Simulation summary

monoclinic Mg2ZnS3 in Cc, no. 9 by r2SCAN => mean on site force constant (Mg) 116 N/m, mean on site force constant (Zn) 105 N/m, mean on site force constant (S) 136 N/m
hexagonal ScFe6Sn6 in P6/mmm, no. 191 by r2SCAN => mean on site force constant (Sc) 82 N/m, mean on site force constant (Fe) 121 N/m, mean on site force constant (Sn) 136 N/m
orthorhombic AsO2 in Pnma, no. 62 by r2SCAN+rVV10 => mean on site force constant (As) 552 N/m, mean on site force constant (O) 280 N/m
tetragonal Ti2Pt2AlSb in I-42d, no. 122 by r2SCAN => mean on site force constant (Ti) 174 N/m, mean on site force constant (Pt) 199 N/m, mean on site force constant (Al) 136 N/m, mean on site force constant (Sb) 188 N/m
Cu2CdGeTe3Se in Cm by r2SCAN+rVV10 => mean on site force constant (Cu) 69 N/m, mean on site force constant (Cd) 77 N/m, mean on site force constant (Ge) 159 N/m, mean on site force constant (Te) 126 N/m, mean on site force constant (Se) 125 N/m
orthorhombic BiInS3 in Pnma, no. 62 by r2SCAN+rVV10 => mean on site force constant (Bi) 106 N/m, mean on site force constant (In) 123 N/m, mean on site force constant (S) 106 N/m
rhombohedral YBr3 in R-3, no. 148 by r2SCAN+rVV10 => mean on site force constant (Y) 144 N/m, mean on site force constant (Br) 64 N/m
BaAuSn3 in I4mm by r2SCAN => mean on site force constant (Ba) 39 N/m, mean on site force constant (Au) 78 N/m, mean on site force constant (Sn) 88 N/m
triclinic Fe(N2H5)2(SO4)2 in P-1, no. 2 by r2SCAN+U+rVV10 => mean on site force constant (Fe) 166 N/m, mean on site force constant (N) 896 N/m, mean on site force constant (H) 265 N/m, mean on site force constant (S) 1215 N/m, mean on site force constant (O) 350 N/m
RuOCl2 in Immm by r2SCAN+rVV10 => mean on site force constant (Ru) 415 N/m, mean on site force constant (O) 290 N/m, mean on site force constant (Cl) 116 N/m
tetragonal Cs2CuMnCl6 in P4/nmm, no. 129 by r2SCAN+U+rVV10 => mean on site force constant (Cs) 36 N/m, mean on site force constant (Cu) 93 N/m, mean on site force constant (Mn) 92 N/m, mean on site force constant (Cl) 56 N/m
cubic Ba4TiP4 in P-43n, no. 218 by r2SCAN+rVV10 => mean on site force constant (Ba) 59 N/m, mean on site force constant (Ti) 224 N/m, mean on site force constant (P) 91 N/m
olivine-type Mn2SnSe4 by r2SCAN+rVV10 => mean on site force constant (Mn) 62 N/m, mean on site force constant (Sn) 198 N/m, mean on site force constant (Se) 105 N/m
rhombohedral K4CdCl6 in R-3c, no. 167 by r2SCAN+rVV10 => mean on site force constant (K) 32 N/m, mean on site force constant (Cd) 96 N/m, mean on site force constant (Cl) 47 N/m
cubic BaB6 in Pm-3m, no. 221 by r2SCAN => mean on site force constant (Ba) 120 N/m, mean on site force constant (B) 326 N/m